Computed values

crystal	space group	system	theory	magnetic-ion character at the poorer band edge in DMFT, set to 0 if gapless or if a wide band determines the gap [%]
Co1 Fe3 Si4 Y2	P4/nmm	double counting: fixed, bands: r2scan, kelvin: 300	r²SCAN+DMFT at 300 K with a fixed double counting	0.00
Co7 Fe1	Im-3m	double counting: fixed, bands: r2scan, kelvin: 600	r²SCAN+DMFT at 600 K with a fixed double counting	0.00
dimolybdenum carbide	P-31m	-	r²SCAN+DMFT at 600 K with a fixed double counting	0.00
As1 Fe1 Mg1	P4/nmm	double counting: fixed, bands: pbesol, kelvin: 600	PBEsol+DMFT at 600 K with a fixed double counting	0.00
Ni7As	Fm-3m	-	PBEsol+DMFT at 600 K with a fixed double counting	0.00